Computed values

compound	symmetry	functional	result
AgBC4P2N2	Cmm2	PET-OMAD-S (machine-learned potential)	highest zone-centre vibration of the computed cell 2253 cm⁻¹
K2PdS3	C2/m	r²SCAN	highest zone-centre vibration of the computed cell 300.5 cm⁻¹
MnAu5Ni6	Pmm2	MACE-MPA-0 (machine-learned potential)	highest zone-centre vibration of the computed cell 250.1 cm⁻¹
Rb2PdTe2	Immm	SG4	highest zone-centre vibration of the computed cell 203.4 cm⁻¹
NaZn2AlSe4	Ama2	PET-OMAD-S (machine-learned potential)	highest zone-centre vibration of the computed cell 399.3 cm⁻¹; energy relative to the I-42m order 54.09 meV/atom
SrCaHgGe	I-4m2	WC	highest zone-centre vibration of the computed cell 174.1 cm⁻¹
cubic CsGeBr3	Pm-3m	HSE	highest zone-centre vibration of the computed cell 158.5 cm⁻¹
ordered Hf1.5Ti0.5GaSi2	Cm	PET-MAD-S 1.6 (machine-learned potential)	highest zone-centre vibration of the computed cell 468.5 cm⁻¹; energy of mixing from Hf2GaSi2 and Ti2GaSi2 in the Immm structure 8.657 meV/atom